First-principles data

SevenNet-l3i5 (machine-learned potential) predicts that Ti4Mo3 in C2/m has a bulk modulus B0 of 165 GPa.

PET-OMAD-S (machine-learned potential) gives trigonal Cu2MgSi2Sr in P-3m1, trigonal a bulk modulus B0 of 69 GPa.

PBEsol predicts that cubic NbNi4Pt in F-43m, cubic has a bulk modulus B0 of 257 GPa.

MACE-MPA-0 (machine-learned potential) gives Nb2WRe5 in Imm2 a bulk modulus B0 of 337 GPa.

r2SCAN predicts that tetragonal InNi2SbTi2 in I-42d, tetragonal has a bulk modulus B0 of 134 GPa.

r2SCAN predicts that monoclinic Ca2O4Ru in P21/c, monoclinic has a bulk modulus B0 of 139 GPa.

r2SCAN predicts that trigonal Ca2O3V in P-3m1, trigonal has a bulk modulus B0 of 139 GPa.

r²SCAN+U predicts that orthorhombic CoMg2O8V2 in Cmce, orthorhombic has a bulk modulus B0 of 124 GPa.